Computed values

- Ca2PtPd (Fm-3m, cubic): HSE cell volume V 344.3 Å³, number of formula units Z 4, volume per atom 21.52 Å³
- SrCaMoTe4 (P-1, triclinic): r²SCAN cell volume V (Z = 4) 932.4 Å³
- InAl3N4 (R3m): PET-MAD-S 1.6+D3(BJ) (machine-learned potential) cell volume V (hexagonal axes) 277.3 Å³, number of formula units Z 3, volume per atom 11.55 Å³
- CaFe2C2 (Fddd, orthorhombic): PET-OMat-S (machine-learned potential) cell volume V (Z = 8) 449.7 Å³
- SiSe2 (P42/mnm): optB88-vdW cell volume V 134.8 Å³, number of formula units Z 2
- SrCdBiF (P4/nmm): GGA-PBEsol cell volume V (Z = 2) 190.5 Å³
- BeCN2 (Fmm2): r²SCAN cell volume V (16 atoms) 189.1 Å³
- CoNi3AgCd3 (P4mm, tetragonal): PET-OMat-S (machine-learned potential) cell volume V (Z = 1) 122.7 Å³
- ordered LaTa0.5Nb1.5Au2 (C222, orthorhombic): HSE cell volume V (20 atoms) 436.1 Å³
- Hg5SnSTeSe4 (Cm, monoclinic): GGA-PBEsol cell volume V 569.0 Å³, number of formula units Z 2
- LiGaS2 (Pna21, orthorhombic): r2SCANh cell volume V (16 atoms) 320.6 Å³
- KSbS2 (C2/c, monoclinic): GGA-PBEsol cell volume V (Z = 4) 458.3 Å³